First-principles data

hybrid DFT (HSE06) run on trigonal KNiInCl₆ [P312, #149] finished: sizes of the largest moments within atomic spheres (Ni) = 1.70 μB
hybrid DFT (HSE06) run on K4OsO5 [C2] finished: sizes of the largest moments within atomic spheres (Os) = 0.78 μB, sizes of the largest moments within atomic spheres (O) = 0.18 μB
hybrid DFT (HSE06) run on orthorhombic RbCuPdF₅ [Imma, #74] finished: sizes of the largest moments within atomic spheres (Cu) = 0.83 μB
hybrid DFT (HSE06) run on trigonal AcMgOsO₆ [P312, #149] finished: sizes of the largest moments within atomic spheres (Os) = 0.44 μB
hybrid DFT (HSE06) run on triclinic TlCoBr₄ [P-1, #2] finished: sizes of the largest moments within atomic spheres (Co) = 2.58 μB, sizes of the largest moments within atomic spheres (Tl) = 0.17 μB, sizes of the largest moments within atomic spheres (Br) = 0.12 μB
hybrid DFT (HSE06) run on rhombohedral HgNiO₂ [R-3m, #166] finished: sizes of the largest moments within atomic spheres (Ni) = 1.71 μB
hybrid DFT (HSE06) run on orthorhombic FeAm₂SbO₇ [Imma, #74] finished: sizes of the largest moments within atomic spheres (Am) = 5.37 μB, sizes of the largest moments within atomic spheres (Fe) = 4.08 μB
hybrid DFT (HSE06) run on Fe3(O2)4(PO4)2 [C2/m] finished: sizes of the largest moments within atomic spheres (Fe) = 3.94 μB, sizes of the largest moments within atomic spheres (O) = 0.41 μB
hybrid DFT (HSE06) run on hexagonal Ta₂Te₃Se [P-6m2, #187] finished: sizes of the largest moments within atomic spheres (Ta) = 0.53 μB
hybrid DFT (HSE06) run on monoclinic LiPbTiF₆ [Cc, #9] finished: sizes of the largest moments within atomic spheres (Ti) = 0.71 μB
hybrid DFT (HSE06) run on triclinic Rb₂FeBr₄ [P-1, #2] finished: sizes of the largest moments within atomic spheres (Fe) = 3.53 μB